DFT results

Crystal; Symmetry; Functional; Result
gold (Au); R3̄m; GAM; volume of the conventional unit cell (hexagonal axes, 9 atoms) 169.7 Å³
AgCu₃O₂; R3̄m; DFT-PBEsol; "volume of the conventional unit cell (hexagonal axes) 247.9 Å³; number of formula units Z 3; volume per atom 13.77 Å³"
hexagonal close-packed zinc; -; DFT (LDA); "volume of the conventional unit cell 25.43 Å³; number of atoms in the cell 2; volume per atom 12.72 Å³"
leiteite (zinc metaarsenite); -; DFT-r2SCAN; volume of the conventional unit cell (28 atoms) 409.1 Å³